First-principles data

compound & symmetry & functional & result \\
\hline
IrRhLa3 & No. 12 & r2SCAN meta-GGA & energy above hull (E_hull) 21 meV atom⁻¹; cohesive energy 5.59 eV atom⁻¹; total DOS at the Fermi energy 0.62 per eV per atom; γ_bare 7.30 mJ/(mol K²); calculated density 7.88 g/cm³; DFT+SOC formation energy -0.694 eV atom⁻¹ \\
Al2CaLi2Ge2 & No. 166 & r2SCAN meta-GGA & energy above hull (E_hull) 17 meV atom⁻¹; cohesive energy 3.33 eV atom⁻¹; total DOS at the Fermi energy 0.12 per eV per atom; γ_bare 2.03 mJ/(mol K²); calculated density 3.26 g/cm³ \\
NiCd & Fd-3m & r2SCAN meta-GGA & energy above hull (E_hull) 15 meV atom⁻¹; cohesive energy 2.87 eV atom⁻¹; total DOS at the Fermi energy 0.60 per eV per atom; γ_bare 2.80 mJ/(mol K²); calculated density 9.33 g/cm³ \\
V5CoRu6 & Cmmm & r2SCAN meta-GGA & energy above hull (E_hull) 29 meV atom⁻¹; cohesive energy 5.75 eV atom⁻¹; total DOS at the Fermi energy 0.75 per eV per atom; γ_bare 21.1 mJ/(mol K²); calculated density 9.59 g/cm³ \\
Mn2Sr3O5Cl2 & No. 139 & r2SCAN+U & energy above hull (E_hull) 1 meV atom⁻¹; total DOS at the Fermi energy 0.18 per eV per atom; γ_bare 5.2 mJ/(mol K²); calculated density 4.67 g/cm³ \\
Fe2LaB6 & No. 71 & r2SCAN meta-GGA & energy above hull (E_hull) 97 meV atom⁻¹; cohesive energy 6.00 eV atom⁻¹; total DOS at the Fermi energy 0.29 per eV per atom; γ_bare 6.12 mJ/(mol K²); calculated density 6.17 g/cm³ \\
NiRhAuSn & F-43m & r2SCAN meta-GGA & energy above hull (E_hull) 126 meV atom⁻¹; cohesive energy 4.31 eV atom⁻¹; total DOS at the Fermi energy 0.65 per eV per atom; γ_bare 6.12 mJ/(mol K²); calculated density 12.89 g/cm³; DFT+SOC formation energy -0.124 eV atom⁻¹ \\
CuHf4Si4 & No. 12 & r2SCAN meta-GGA & energy above hull (E_hull) 0.0 meV atom⁻¹; cohesive energy 6.13 eV atom⁻¹; total DOS at the Fermi energy 0.32 per eV per atom; γ_bare 6.84 mJ/(mol K²); calculated density 10.07 g/cm³; DFT+SOC formation energy -0.795 eV atom⁻¹ \\
Cr2ErSi2 & No. 139 & r2SCAN meta-GGA & energy above hull (E_hull) 0.0 meV atom⁻¹; total DOS at the Fermi energy 0.42 per eV per atom; γ_bare 5.00 mJ/(mol K²); calculated density 6.55 g/cm³; total moment (4f moments not included) 0.00 μB per formula unit \\
PtPd2Mg5 & No. 55 & r2SCAN meta-GGA & energy above hull (E_hull) 48 meV atom⁻¹; cohesive energy 3.42 eV atom⁻¹; total DOS at the Fermi energy 0.28 per eV per atom; γ_bare 5.28 mJ/(mol K²); calculated density 6.50 g/cm³; DFT+SOC formation energy -0.608 eV atom⁻¹ \\
FeW5Ta6 & No. 71 & r2SCAN meta-GGA & energy above hull (E_hull) 39 meV atom⁻¹; cohesive energy 7.75 eV atom⁻¹; total DOS at the Fermi energy 0.53 per eV per atom; γ_bare 14.9 mJ/(mol K²); calculated density 17.34 g/cm³; DFT+SOC formation energy -0.065 eV atom⁻¹ \\
Rh4PdB2 & Ima2 & r2SCAN meta-GGA & energy above hull (E_hull) 99 meV atom⁻¹; cohesive energy 5.65 eV atom⁻¹; total DOS at the Fermi energy 0.92 per eV per atom; γ_bare 15.12 mJ/(mol K²); calculated density 10.53 g/cm³ \\
In6Y11Si4 & No. 139 & r2SCAN meta-GGA & energy above hull (E_hull) 0.0 meV atom⁻¹; cohesive energy 4.48 eV atom⁻¹; total DOS at the Fermi energy 0.44 per eV per atom; γ_bare 21.6 mJ/(mol K²); calculated density 5.52 g/cm³ \\
RhNi8V2 & No. 12 & r2SCAN meta-GGA & energy above hull (E_hull) 33 meV atom⁻¹; cohesive energy 4.88 eV atom⁻¹; total DOS at the Fermi energy 0.84 per eV per atom; γ_bare 21.7 mJ/(mol K²); calculated density 9.15 g/cm³ \\
Mn3As7 & No. 229 & r2SCAN meta-GGA & energy above hull (E_hull) 282 meV atom⁻¹; cohesive energy 2.96 eV atom⁻¹; total DOS at the Fermi energy 0.46 per eV per atom; γ_bare 10.9 mJ/(mol K²); calculated density 7.18 g/cm³ \\
Sc2GeC & No. 194 & r2SCAN meta-GGA & energy above hull (E_hull) 26 meV atom⁻¹; cohesive energy 5.64 eV atom⁻¹; total DOS at the Fermi energy 0.17 per eV per atom; γ_bare 1.60 mJ/(mol K²); calculated density 4.35 g/cm³ \\